crystal  space group  case  method  remark  result
FePSe  P21/c  holes  r2SCAN+SOC  The undoped crystal's own electrons and holes change the coefficient by 10 μV/K or more up to 10¹⁹ per cm³ at 900 K, and the second set's often at heavier doping and lower temperature too. Those values, of which some even have their sign reversed, hang on the gap, and on giving electrons and holes the same relaxation time. r2SCAN usually makes a gap too narrow  highest power factor over relaxation time (300 K) 26 ×10¹⁰ W/(m K² s); highest power factor over relaxation time (600 K) 27 ×10¹⁰ W/(m K² s); highest power factor over relaxation time (900 K) 25 ×10¹⁰ W/(m K² s)
chalcopyrite zinc tin nitride  -  mobile holes (h⁺)  HSE06+SOC  -  highest power factor over relaxation time (300 K) 20 ×10¹⁰ W/(m K² s); highest power factor over relaxation time (600 K) 55 ×10¹⁰ W/(m K² s); highest power factor over relaxation time (900 K) 92 ×10¹⁰ W/(m K² s)
HfLa2SrO6  R3  conduction electrons  HSE06+SOC  -  highest power factor over relaxation time (with a coefficient of at least 100 microvolt per K, 300 K) 3.0 ×10¹⁰ W/(m K² s); highest power factor over relaxation time (with a coefficient of at least 100 microvolt per K, 600 K) 8.1 ×10¹⁰ W/(m K² s)
La4N2Te2S  C2/m  conduction electrons  HSE06+SOC  -  highest power factor over relaxation time (300 K) 8.8 ×10¹⁰ W/(m K² s); highest power factor over relaxation time (600 K) 17 ×10¹⁰ W/(m K² s); highest power factor over relaxation time (900 K) 24 ×10¹⁰ W/(m K² s)
AlGaCaSe4  P4/nbm  conduction electrons  r2SCAN+SOC  -  highest power factor over relaxation time (with a coefficient of at least 100 microvolt per K, 300 K) 7.8 ×10¹⁰ W/(m K² s)
Mg2AlTaN4  Pmn21  holes  r2SCAN+SOC  -  highest power factor over relaxation time (300 K) 19 ×10¹⁰ W/(m K² s); highest power factor over relaxation time (600 K) 37 ×10¹⁰ W/(m K² s); highest power factor over relaxation time (900 K) 43 ×10¹⁰ W/(m K² s)
Ca3LiSbO6  R-3c  mobile holes (h⁺)  r2SCAN+SOC  -  highest power factor over relaxation time (300 K) 23 ×10¹⁰ W/(m K² s); highest power factor over relaxation time (600 K) 32 ×10¹⁰ W/(m K² s); highest power factor over relaxation time (900 K) 32 ×10¹⁰ W/(m K² s)
NH4VO2(SO4)·3H2O  P21  conduction electrons  r2SCAN+SOC  The electrons are so heavy that they may hop rather than move in bands, which the calculation assumes  highest power factor over relaxation time (300 K) 13 ×10¹⁰ W/(m K² s); highest power factor over relaxation time (600 K) 16 ×10¹⁰ W/(m K² s); highest power factor over relaxation time (900 K) 14 ×10¹⁰ W/(m K² s)
VSrAsO6  P-31c  mobile holes (h⁺)  r2SCAN+SOC  The holes are so heavy that they may hop rather than move in bands, which the calculation assumes  highest power factor over relaxation time (300 K) 18 ×10¹⁰ W/(m K² s); highest power factor over relaxation time (600 K) 22 ×10¹⁰ W/(m K² s); highest power factor over relaxation time (900 K) 23 ×10¹⁰ W/(m K² s)
CuAg2PTe4  I-4  mobile holes (h⁺)  r2SCAN+SOC  The undoped crystal's own electrons and holes change the coefficient by 10 μV/K or more up to 10¹⁹ per cm³ at 300 K, up to 10²⁰ at 600 K and up to 10²⁰ at 900 K, and the second set's often at heavier doping and lower temperature too. Those values hang on the overlap, and on giving electrons and holes the same relaxation time. r2SCAN can close a real gap. HSE06 gives these bands a gap of 0.37 eV  highest power factor over relaxation time (with a coefficient of at least 100 microvolt per K, 600 K) 18 ×10¹⁰ W/(m K² s)
GeSiO4  I-4  electrons  HSE06+SOC  -  highest power factor over relaxation time (300 K) 3.0 ×10¹⁰ W/(m K² s); highest power factor over relaxation time (600 K) 8.4 ×10¹⁰ W/(m K² s); highest power factor over relaxation time (900 K) 15 ×10¹⁰ W/(m K² s)
As2SeS2  R-3m  electrons  HSE06+SOC  -  highest power factor over relaxation time (with a coefficient of at least 100 microvolt per K, 300 K) 7.0 ×10¹⁰ W/(m K² s)